DFT results

| Formula | Symmetry | Theory | Result |
|---|---|---|---|
| zinc-blende CdSe | F-43m | r2SCAN+rVV10 | cell volume 227.2 Å³; number of atoms in the cell 8 |
| wurtzite beryllium telluride | #186 | rSCAN | unit cell volume 90.32 Å³; number of formula units Z 2; volume per atom 22.58 Å³ |
| B2 Ca1 Pt6 | #191 | PBEsol | unit cell volume (9 atoms) 144.6 Å³ |
| Pb6 S1 Se4 Te1 | #8 | PBEsol | unit cell volume 685.7 Å³; number of atoms in the cell 24 |
| Mg1 Pb2 S3 | #164 | LDA | unit cell volume 272.3 Å³; number of atoms in the cell 12 |
| Pt1 Si1 Zr1 | #62 | PBE | conventional cell volume 198.6 Å³; number of atoms in the cell 12 |
| Ag1 Pt1 Sr1 | #14 | r2SCAN | unit cell volume (Z = 4) 283.4 Å³; volume per atom 23.62 Å³ |
| Hg1 Y1 | #221 | r2SCAN | cell volume V 50.86 Å³; number of atoms in the cell 2 |
| O4 Ti1 W1 | #7 | SevenNet-l3i5 (machine-learned potential) | volume of the conventional unit cell (12 atoms) 130.1 Å³ |
| Hf4 Mo1 Nb4 | #139 | PBEsol | unit-cell volume 338.1 Å³; number of atoms in the cell 18; volume per atom 18.78 Å³ |
| YGaP2 | P-4m2 | r2SCAN | unit cell volume (Z = 1) 102.2 Å³; volume per atom 25.55 Å³ |
| Mo1 Ni1 Ti4 | #123 | r2SCAN | volume of the unit cell 91.88 Å³; number of formula units Z 1 |
| Ag1 Re4 | #139 | SevenNet-l3i5 (machine-learned potential) | unit cell volume 157.5 Å³; number of formula units Z 2 |
| Ge1 Li2 O5 V1 | #129 | r2SCAN | unit-cell volume 190.8 Å³; number of formula units Z 2 |
| CsCl-type VFe | - | PBEsol | cell volume (Z = 1) 22.86 Å³ |
| As2 B2 In5 P5 | #44 | GFN1-xTB (tight binding) | unit cell volume (Z = 2) 623.1 Å³; volume per atom 22.25 Å³ |
| Ca1 Si1 Zn3 | #74 | r2SCAN | unit-cell volume (20 atoms) 363.4 Å³ |
| Ru2PtNi | P-6m2 | PET-OMat-S (machine-learned potential) | cell volume 54.49 Å³; number of atoms in the cell 4 |
| silver pyrosilicate (Ag<sub>6</sub>Si<sub>2</sub>O<sub>7</sub>) | #13 | PBEsol | unit cell volume (30 atoms) 393.4 Å³ |
| ZnTe | F-43m | PET-OMAD-S (machine-learned potential) | unit cell volume 224.1 Å³; number of formula units Z 4 |
| Co1 Cu1 | #194 | MACE-MPA-0 (machine-learned potential) | volume of the conventional unit cell 45.73 Å³; number of formula units Z 2 |
| ordered Ba<sub>0.25</sub>Sr<sub>0.75</sub>CuO<sub>2</sub> | #8 | MACE-MPA-0 (machine-learned potential) | volume of the unit cell 492.1 Å³; number of atoms in the cell 32; volume per atom 15.38 Å³ |
| ZnSe | P6222 | PET-MAD-S 1.6+D3(BJ) (machine-learned potential) | unit-cell volume 121.4 Å³; number of formula units Z 3 |
| Mg1 Pb7 S4 Se4 | #8 | PET-OMAD-S (machine-learned potential) | volume of the conventional unit cell (32 atoms) 835.6 Å³; volume per atom 26.11 Å³ |